DFT results

Compound  Space group  System  Method  Thermopower of the undoped material at 300 K with DOS-proportional scattering [μV K⁻¹]
LaMgGa  P6̄2m  temperature: 300  scattering in proportion to the density of states in r²SCAN with spin-orbit coupling  18